Simulation summary

crystal & symmetry & method & interband ε2 (3 eV) & interband ε2 (5 eV) \\
\hline
Ca$_{2}$PdCu$_{4}$As$_{3}$ & #115 & r²SCAN & 11 & 7.1 \\